Formula	Space group	Case	Functional	Directionally averaged tensile surface stress [N/m]
La3SnN2	Pmmn	(001) surface, Sn termination above 2 La	r²SCAN+rVV10	0.1
AlTi2O5	Cmcm	(001) surface, Ti termination above O	DFT (r2SCAN)	0.0
CrTi3S6	R-3	(10-10) surface, CrTi3S6 termination above CrTi3S6	DFT (r2SCAN)	-0.3
PtZn2Ga	P6_3/mmc	(10-12) surface, PtZn termination above Zn2Ga2	DFT (r2SCAN)	1.9
pyroxene-type BiGaO3	-	(001) surface, half a plane of O termination above Ga	DFT (r2SCAN)	1.0
TiTaGaC	P6_3mc	(10-10) surface, Ga (out of TiTaGa) termination above TiTa (out of TiTaGa) and 2 C	DFT (r2SCAN)	1.7
TbNi2B2C	I4/mmm	(112) surface, B termination above TbNi2C	DFT (r2SCAN)	1.8
tellurite (TeO2)	-	(100) surface, half a plane of Te termination above half a plane of O, half a plane of O, half a plane of O, half a plane of O, half a plane of Te and Te	r²SCAN+rVV10	0.0
ThB4	P4/mbm	(100) surface, ending in ThB over B	DFT (r2SCAN)	3.7
RuIrO4	I4_1md	(100) surface, O termination above RuIrO2	DFT (r2SCAN)	1.0
EuAuIn4	Cmcm	(010) surface, half a plane of In termination above In	DFT (r2SCAN)	0.8
Hf2Cd	I4/mmm	(101) surface, half a plane of Cd termination above Hf	DFT (r2SCAN)	1.4
Sc2Se3	Fddd	(010) surface, Sc2Se3 termination above Sc2Se3	DFT (r2SCAN)	0.9
GdOF	R-3m	(0001) surface, ending in F over Gd	DFT (r2SCAN)	1.8
SrIrO4	Pbcm	(010) surface, half a plane of O termination above Sr	DFT (r2SCAN)	0.4
NiCu	R-3m	(0001) surface, Cu termination above Ni	DFT (r2SCAN)	2.0
Ca2Ni3	Cmce	(110) surface, half a plane of Ni termination above CaNi	DFT (r2SCAN)	1.3
Ti4CN3	R-3m	(01-18) surface, Ti4CN3 termination above Ti4CN3	DFT (r2SCAN)	4.0
Ba2GaSnAs	P21/m	(100) surface, ending in As over Ba	r²SCAN+rVV10	0.7
CuH	P63mc	(11-20) surface, ending in CuH over CuH	DFT (r2SCAN)	0.2
YBiO4	C2/c	(010) surface, 2 O termination above Y	DFT (r2SCAN)	1.2
B2 ScIr	-	(110) surface, ScIr termination above ScIr	DFT (r2SCAN)	3.0
MgSb2O6	P4_2/mnm	(101) surface, half a plane of O termination above half a plane of Mg, half a plane of O and O	DFT (r2SCAN)	0.2
NdIrSi	P213	(110) surface, ending in half a plane of Nd over NdIrSi	DFT (r2SCAN)	1.1